Formula & Space group & Functional & Result \\
\hline
TaNO & C2/m & PBEsol & unit cell volume (Z = 8) 322.2 Å³ \\
EuCd2P2 & P-3m1 & optB86b-vdW & cell volume V 113.1 Å³; number of atoms in the cell 5 \\
BNO$_4$ & Pbcm & r2SCAN+rVV10 & unit-cell volume 249.8 Å³; number of formula units Z 4; volume per atom 10.41 Å³ \\
Zr3As & I-4 & BEEF-vdW & volume of the unit cell (32 atoms) 670.5 Å³ \\
FeAu$_9$Cu$_2$ & P4/mmm & PBEsol & volume of the conventional unit cell 189.2 Å³; number of formula units Z 1 \\
Pd$_5$CuAs & P4/mmm & r2SCAN & volume of the conventional unit cell (7 atoms) 106.4 Å³ \\
KCu$_4$Se$_4$ & Cmmm & r2SCAN & unit cell volume (18 atoms) 423.9 Å³ \\
Ni$_7$Au$_2$ & P$\bar{6}$2m & EAM (force field) & cell volume 113.2 Å³; number of atoms in the cell 9 \\